Calculated properties

Task: estimate the MACE-MPA-0 (machine-learned potential) result for Li2HgSiSe3Te (space group Cc).
Answer: formation energy -0.66 eV per atom

Q: What does r²SCAN give for IrK2O4 (001) (space group C2/m, monoclinic) (11.6 Å film)?
A: The calculated band gap is 0.00 eV.

Task: estimate the r2SCAN+rVV10 result for Pt5IrSe12 (space group C2/m).
Answer: resistivity times mean free path along worst axis 111 ×10⁻¹⁶ Ω m²

Q: What does HSE06+D3(BJ) give for C3H3N7O3 (space group P-1, triclinic)?
A: The calculated band gap is 4.31 eV.

Q: What does r2SCAN+rVV10 give for C32H28Br2N8O2 (space group P-1)?
A: The nearest neighbours (H–O) is 1.06 Å, the nearest neighbours (C–H) is 1.08 Å, the nearest neighbours (C–N) is 1.16 Å, the nearest neighbours (C–C) is 1.36 Å and the nearest neighbours (C–Br) is 1.90 Å.

Task: estimate the r²SCAN result for GaSrAtO6 (space group P-31c, trigonal).
Answer: hole mass (in the ab plane) 11 m_e and hole mass (along c) 5.3 m_e

Q: What does r²SCAN give for Ba6CmO8 (space group Fm-3m, cubic)?
A: The sizes of spin moments (with spin-orbit coupling, Cm) is 5.35 μB and the net spin moment (with spin-orbit coupling) is 5.82 μB per formula unit.

Task: estimate the r²SCAN result for Ga3Ge2As3H4Cl4 (space group P3m1, trigonal).
Answer: calculated Kane energy of the transition across the least direct gap 6.62 eV

Q: What does r2SCAN+rVV10 give for GeO (space group Pmn2_1, orthorhombic) (at 600 K)?
A: The lattice thermal conductivity is 5.7 W/(m K), the isotopically pure lattice thermal conductivity is 5.8 W/(m K), the lattice thermal conductivity in 100 nm grains is 4.2 W/(m K), the lattice thermal diffusivity is 2.2 mm²/s, the isochoric heat capacity is 2.56 MJ/(m³ K) and the heat capacity weighted anharmonic linewidth percent of frequency is 4.8.

Q: What does GGA-PBEsol give for Tl3CuSb2Te2 (space group P-4m2, tetragonal)?
A: The formation energy is 0.06 eV per atom.

Task: estimate the r2SCAN+U result for VRb2F4 (space group I4/mmm, tetragonal).
Answer: energy above hull 0.0 meV/atom and density 4.10 g/cm³

Task: estimate the r²SCAN result for AlIn2F9 (space group P321, trigonal) (remark: signs depend on the cell's orientation).
Answer: piezoelectric stress coefficient (e11) -0.28 C/m² and piezoelectric stress coefficient (e14) 0.19 C/m²

Task: estimate the r²SCAN result for InAl2P2As (space group P3m1) (+3% biaxial strain in the (10-10) plane).
Answer: volume 23.9 Å³ per atom

Q: What does r²SCAN give for MgGaRhO4 (space group P4122) (at 600 K)?
A: The lattice thermal conductivity (a) is 13 W/(m K), the lattice thermal conductivity (b) is 13 W/(m K) and the lattice thermal conductivity (c) is 14 W/(m K).

Task: estimate the GGA-PBEsol result for Al3NiTi2 (space group R-3m, rhombohedral).
Answer: volume 14.6 Å³ per atom

Task: estimate the HSE result for HfRb2Cl2I4 (space group C2/m, monoclinic).
Answer: calculated band gap 3.37 eV

Task: estimate the r2SCAN+U, scaled to measurement result for pyrite-type MgF2.
Answer: energy of Mn²⁺'s emission from r2SCAN+U 2.11 eV

Q: What does r²SCAN give for PaCsGeO5 (space group C2/c, monoclinic)?
A: The field gradient Vzz (Cs) is -10.9 ×10²¹ V/m², the field gradient's asymmetry (Cs) is 0.94, the quadrupole coupling size (Cs) is 0.901 MHz, the highest NQR line (Cs) is 0.175 MHz, the field gradient Vzz (Pa) is 65.3 ×10²¹ V/m² and the field gradient's asymmetry (Pa) is 0.18.

Task: estimate the r²SCAN result for Al2Pt9Co (space group P4/mmm, tetragonal).
Answer: mean Bader basin volume (Co) 9.8 Å³, mean Bader basin volume (Pt) 17.3 Å³ and mean Bader basin volume (Al) 5.1 Å³

Q: What does r2SCAN with HSE06 band edges give for aluminum at the silicon position in pyrochlore Sc2Si2O7 (in the growth that favours it most) (remark: further charges may be stable)?
A: The formation energy with Fermi level at valence band top (charge +1) is 1.94 eV, the formation energy with Fermi level at valence band top (charge 0) is 1.62 eV and the formation energy with Fermi level at valence band top (charge -1) is 2.43 eV.

Task: estimate the r²SCAN result for cubic Sm2O3.
Answer: isochoric specific heat at 298 K 0.297 J/(g K)

Q: What does r²SCAN give for PdNi2Hf2 (110) (space group I4/mmm, tetragonal) (remark: on (110), next to Hf)?
A: The energy of H2O's fragments side by side in r2SCAN is -2.94 eV.

Q: What does Boltzmann transport in two models of scattering (r2SCAN's bands fitted to HSE06's, with spin-orbit coupling) give for PbRa3O (space group P6_3/mmc, hexagonal) (temperature: 300, bands: hse06, doping: 20)?
A: The two-signed Seebeck coefficient at 300 K is 0.0 μV/K.

Q: What does MACE-MPA-0 (machine-learned potential) give for ordered W0.5Mo0.5Si0.5Ge1.5 (space group Cm, monoclinic) (-0.5% uniaxial strain along [100])?
A: The energy relative to the unstrained cell is 0.383 meV/atom and the uniaxial stress, positive in tension is -1.650 GPa.